Simulation summary

CuBe₂GaSe₄ in I4̄2m was studied in DFT-r2SCAN, where its temperature coefficient of the conduction band edge at room temperature (fixed lattice) equals -0.29 meV/K, its zero-point renormalization of the conduction band minimum at fixed lattice parameters equals -66 meV and its phonon-induced CBM shift at room temperature in a fixed cell equals -123 meV.
Within DFT-r2SCAN, Mg2TeS in I-42d is found to have a temperature coefficient of the conduction band edge at room temperature (fixed lattice) of -0.40 meV/K, a zero-point renormalization of the conduction band minimum at fixed lattice parameters of -64 meV and a phonon-induced CBM shift at room temperature in a fixed cell of -150 meV.
Ruddlesden-Popper Ba2SnO4 in I4/mmm was studied in DFT-r2SCAN, where its fixed-lattice dE_VBM/dT at room temperature equals 0.46 meV/K, its zero-point renormalization of the valence band maximum at fixed lattice parameters equals 259 meV and its fixed-lattice ΔE_VBM(300 K) equals 331 meV.
Within DFT-r2SCAN, La₃AgSnSe₇ in P6₃ is found to have a fixed-lattice dE_VBM/dT at room temperature of 0.25 meV/K, a zero-point renormalization of the valence band maximum at fixed lattice parameters of 44 meV and a fixed-lattice ΔE_VBM(300 K) of 101 meV.
Within DFT-r2SCAN, MgZnO₂ in Pna2₁ is found to have a fixed-lattice dE_VBM/dT at room temperature of 0.32 meV/K, a zero-point renormalization of the valence band maximum at fixed lattice parameters of 240 meV and a fixed-lattice ΔE_VBM(300 K) of 293 meV.
MgZn₃O₄ in Cm was studied in DFT-r2SCAN, where its fixed-lattice dE_VBM/dT at room temperature equals 0.24 meV/K, its zero-point renormalization of the valence band maximum at fixed lattice parameters equals 182 meV and its fixed-lattice ΔE_VBM(300 K) equals 221 meV.
Within DFT-r2SCAN, PrCl2F in P63/mmc is found to have a fixed-lattice dE_VBM/dT at room temperature of 0.51 meV/K, a zero-point renormalization of the valence band maximum at fixed lattice parameters of 159 meV and a fixed-lattice ΔE_VBM(300 K) of 256 meV.
CaAl₂As₂O₇ in R32 was studied in DFT-r2SCAN, where its fixed-lattice dE_VBM/dT at room temperature equals 0.61 meV/K, its zero-point renormalization of the valence band maximum at fixed lattice parameters equals 452 meV and its fixed-lattice ΔE_VBM(300 K) equals 578 meV.
MgZn₂O₃ in Cc was studied in DFT-r2SCAN, where its fixed-lattice dE_VBM/dT at room temperature equals 0.27 meV/K, its zero-point renormalization of the valence band maximum at fixed lattice parameters equals 199 meV and its fixed-lattice ΔE_VBM(300 K) equals 245 meV.